DFT results

MgAgAs-type AuHoSn, negative charge carriers (e⁻) by r2SCAN + SOC (remark: The undoped crystal's own electrons and holes change the coefficient by 10 μV/K or more up to 10²⁰ per cm³ at 300 K, up to 10²⁰ at 600 K and up to 10²⁰ at 900 K, and the second set's often at heavier doping and lower temperature too. Those values hang on the overlap, and on giving electrons and holes the same relaxation time. r2SCAN can close a real gap. In the DFT code and without spin-orbit coupling, HSE06 gives these bands a gap of 0.21 eV) => Seebeck coefficient at 300 K (doping 1e+18 per cm³) -40 μV/K, Seebeck coefficient at 300 K (doping 1e+19 per cm³) -53 μV/K, Seebeck coefficient at 300 K (doping 1e+20 per cm³) -105 μV/K, Seebeck coefficient at 300 K (doping 1e+21 per cm³) -34 μV/K
Al3CaRh2 in Cmcm by r²SCAN => width of hyperbolic range 0.00 eV, mean interband ε2 from 800 to 2500 nm 40
FeGdSi in P4/nmm by r²SCAN => elastic constant (C11) 127 GPa, elastic constant (C12) 78.4 GPa, elastic constant (C13) 53.7 GPa, elastic constant (C33) 129 GPa, elastic constant (C44) 66.5 GPa, elastic constant (C66) 86.2 GPa
Mn2S6Ti in P-3m1 by r²SCAN => largest spin moment on one atom 3.183 μB
BiNdO8P2 in I-4m2 by r²SCAN (remark: 4f levels left out) => energy above hull 24 meV/atom, density 5.74 g/cm³, formation energy with spin-orbit coupling -2.607 eV/atom
HgSe4SnTl2 in I-42m by r2SCAN+rVV10 => isochoric specific heat at 298 K 0.186 J/(g K)
CaO8Re2 in P213 by r2SCAN, of the electrons alone, at long wavelengths => birefringence 0.000, refractive index 1.552
MoSTe in P63/mmc, random alloy by r2SCAN+rVV10 => formation energy -0.62 eV per atom
FeNbRuZn in I-4m2 by r²SCAN => absorption of a small sphere in water (400 to 700 nm) 9.7 μm²/μm³, absorption of a small sphere in water (700 to 1350 nm) 4.1 μm²/μm³
Cr2MnO8 in P-3, 2D form, 2-layer stack by rVV10 => cleavage energy 0.33 J/m²
Cs4V2O3S4 in Pnma by r2SCAN+rVV10 => mean Bader charge (Cs) 0.83 e, mean Bader charge (V) 1.93 e, mean Bader charge (O) -1.04 e, mean Bader charge (S) -1.02 e
PdPtSc2 in Fm-3m by SG4 => lowest optical phonon at the zone centre (negative if imaginary) 71.87 cm⁻¹
ordered Ca2MgS0.5Se2.5 in C2/m by GGA-PBEsol (remark: doubtful) => electron effective mass 0.40 electron masses
BeTe4Zn3 in P-43m by GW (G0W0@r2SCAN) => calculated least direct gap 3.16 eV, quasiparticle weight at valence top 0.79, quasiparticle weight at conduction bottom 0.80, calculated band gap with spin-orbit coupling 2.88 eV, calculated least direct gap with spin-orbit coupling 2.88 eV
Se8Ti4Zr in R-3m by r²SCAN => magnetisation 0.046 T, spin polarisation at Fermi level 23 %
Ba2Fe2SiO7 in Cmm2 by r2SCAN+U => shear modulus 37 GPa, Young's modulus 98 GPa
EuNiPb3 in I4mm by GGA-PBEsol => formation energy -0.25 eV per atom
CuIn3Sb2Se2 in P-4m2 by r²SCAN => volume 29.7 Å³ per atom
Ti3TaIn2 in P4/mmm by r²SCAN => quadrupole coupling size (In) 130 MHz, highest NQR line (In) 21.7 MHz
PdPS in Pbcn, sheet, 2 layers by PET-MAD-S 1.6+D3(BJ) (machine-learned potential) => cleavage energy 0.51 J/m²
PdRh4Sn3Sr2 in P-4m2 by r²SCAN => width of hyperbolic range 0.00 eV, mean interband ε2 from 800 to 2500 nm 40
GaN5Sc2Y2 in R-3m by r²SCAN => formation energy -1.61 eV per atom
Ba2Ga2MgP4 in C2/m, P vacancy, Wyckoff position 4i (0.48, 0, 0.23) by r2SCAN with HSE06 band edges (remark: further charges may be stable) => transition level above valence band (+3/+1) 0.32 eV, transition level below conduction band (+3/+1) 0.60 eV
CaIrTeO6 in P-31c by r²SCAN => mean on site force constant (Ca) 104 N/m, mean on site force constant (Ir) 681 N/m, mean on site force constant (Te) 632 N/m, mean on site force constant (O) 230 N/m
hexagonal La2O3 in P-3m1, defect pair of an O vacancy and Si at the La position by PBE0 => transition level above valence band (+3/+2) 4.16 eV, transition level above valence band (+2/+1) 4.39 eV, transition level above valence band (+1/-1) 5.04 eV
V2AlO6 in C2/m by optPBE-vdW => density of states within about 0.2 eV of the Fermi level 0.393 states/eV per atom, spin polarisation near the Fermi level 84.58 %, largest spin moment on one atom 0.489 μB
C12H13BrO2 in C2 by r2SCAN+rVV10 => calculated least direct gap 4.27 eV
CoFe8 in I4/mmm by r²SCAN => interband ε2 (3 eV) 15, interband ε2 (5 eV) 5.8
Th(AsO4)Cl in C2/m by r²SCAN => shear modulus 28.3 GPa, Young's modulus 77.2 GPa, Poisson ratio 0.36, density 5.60 g/cm³, hydrostatic bulk modulus 93.0 GPa, universal anisotropy index 4.1
AgAl2B2O7 in C2 by r²SCAN => volume 12.8 Å³ per atom
alpha-SeSn in Pnma by r²SCAN => cohesive energy 3.33 eV per atom; vs lab value: cohesive energy = 619 kJ/mol, or 3.21 eV per atom (heats of formation)
PuNi3-type ThFe3 in R-3m by r²SCAN => bulk modulus 108 GPa